First-principles data

C3 Cl4 Se2 (P2₁/m) / r²SCAN+rVV10 / unit cell volume (Z = 2): 380.0 Å³
ZrGe2O6 (Cm) / MACE-MPA-0 (machine-learned potential) (remark: doubtful) / unit cell volume (Z = 2): 203.5 Å³
layered LiCoO₂ (R3̄m) / revPBE / unit cell volume (hexagonal axes): 101.2 Å³ / number of formula units Z: 3
Na1 O3 P1 (R3̄c) / SevenNet-0 (machine-learned potential) / unit cell volume (hexagonal axes, 30 atoms): 437.9 Å³